Simulation summary

AuPS2 (Pm) by r2SCAN+D3(BJ) (remark: without LO-TO splitting) => top zone-centre optical mode 594 cm⁻¹
YZrF6 (No. 225), +1.5% uniaxial strain parallel to [110] by PET-OMAD-S (machine-learned potential) (remark: without LO-TO splitting) => top zone-centre optical mode 572 cm⁻¹
Cs2RhClBr5 (No. 107) by GGA-PBEsol (remark: without LO-TO splitting) => top zone-centre optical mode 299 cm⁻¹
Ba2ICl3 (No. 8) by rVV10 (remark: without LO-TO splitting) => top zone-centre optical mode 195 cm⁻¹
lithium nitridovanadate (Li7VN4) (No. 137) by r²SCAN (remark: without LO-TO splitting) => top zone-centre optical mode 812 cm⁻¹
Ti3ZrO8 (No. 111) by GGA-PBEsol (remark: doubtful; without LO-TO splitting) => top zone-centre optical mode 768 cm⁻¹
BaScBSe4 (P21/m) by r²SCAN (remark: has imaginary modes; without LO-TO splitting) => top zone-centre optical mode 593 cm⁻¹
W3MoTe4Se4 (No. 156) by r2SCAN+rVV10 (remark: without LO-TO splitting) => top zone-centre optical mode 298 cm⁻¹
TiCu2Al (No. 216), in the unit cell of TiCu2Ga by GGA-PBEsol (remark: without LO-TO splitting) => top zone-centre optical mode 357 cm⁻¹
CsLaZnTe3 (Cmcm) by r2SCAN+rVV10 (remark: without LO-TO splitting) => top zone-centre optical mode 185 cm⁻¹
Li4AgAu3S4 (No. 12) by r²SCAN (remark: without LO-TO splitting) => top zone-centre optical mode 402 cm⁻¹
Mg3ZnSi2O8 (No. 8), +2% uniaxial strain parallel to [001] by r²SCAN (remark: without LO-TO splitting) => top zone-centre optical mode 856 cm⁻¹
BaHfAs2O8 (P-3) by GGA-PBEsol (remark: without LO-TO splitting) => top zone-centre optical mode 953 cm⁻¹
Sm2O2Te (No. 139) by r²SCAN (remark: without LO-TO splitting) => top zone-centre optical mode 497 cm⁻¹
hexagonal cadmium(II) selenide by DFT-LDA (remark: without LO-TO splitting) => top zone-centre optical mode 197 cm⁻¹
LaPtIn3 (No. 107), (001) plane strained biaxially by +2%, remaining dimensions unchanged by HSE (remark: without LO-TO splitting) => top zone-centre optical mode 181 cm⁻¹
LaIrH6 (R-3m), -1.2% biaxial strain in the (11-20) plane by GGA-PBEsol (remark: without LO-TO splitting) => top zone-centre optical mode 2087 cm⁻¹
BiAsS3 (No. 62) by r2SCAN+rVV10 (remark: has imaginary modes; without LO-TO splitting) => top zone-centre optical mode 366 cm⁻¹
MgWO4 (P21/c) by GGA-PBEsol (remark: without LO-TO splitting) => top zone-centre optical mode 1029 cm⁻¹ [experiment: MgWO4 (wolframite, P2/c): highest zone-centre phonon 916.8 cm⁻¹ (298 K, highest Raman-active mode, Ag; infrared modes not listed, Raman spectroscopy)]
MgMoN2 (No. 194) by SevenNet-0 (machine-learned potential) (remark: without LO-TO splitting) => top zone-centre optical mode 803 cm⁻¹
YNi4Sn (No. 65) by HSE (remark: without LO-TO splitting) => top zone-centre optical mode 310 cm⁻¹
MgZnGeO4 (No. 91) by r²SCAN (remark: without LO-TO splitting) => top zone-centre optical mode 764 cm⁻¹
Co2PdNi (I-4m2) by GGA-PBEsol (remark: without LO-TO splitting) => top zone-centre optical mode 259 cm⁻¹
Nb2VRh (No. 123) by GGA-PBEsol (remark: without LO-TO splitting) => top zone-centre optical mode 272 cm⁻¹
YPdP (P63/mmc), +3% biaxial strain in the (0001) plane by PET-OMat-S (machine-learned potential) (remark: without LO-TO splitting) => top zone-centre optical mode 259 cm⁻¹
Mg2Hg2S3Se (P3m1), on the lattice of Mg2Cd2S3Se by PET-OMat-S (machine-learned potential) (remark: without LO-TO splitting) => top zone-centre optical mode 345 cm⁻¹
Na4Zr2Si3O12 (No. 167) by r²SCAN (remark: without LO-TO splitting) => top zone-centre optical mode 1079 cm⁻¹
Sr2ZnP2 (No. 36) by r2SCAN+rVV10 (remark: without LO-TO splitting) => top zone-centre optical mode 280 cm⁻¹
caesium dichlorobromide (CsBrCl2) (No. 194) by PBEsol+D4 (remark: without LO-TO splitting) => top zone-centre optical mode 306 cm⁻¹
Ta5W4Pd (No. 123) by GGA-PBEsol (remark: without LO-TO splitting) => top zone-centre optical mode 196 cm⁻¹
Cs2PbZn2S4 (No. 12) by MACE-MPA-0+D3(BJ) (machine-learned potential) (remark: without LO-TO splitting) => top zone-centre optical mode 300 cm⁻¹
TiGaSi (No. 63), at a pressure of 12 GPa by r²SCAN (remark: without LO-TO splitting) => top zone-centre optical mode 446 cm⁻¹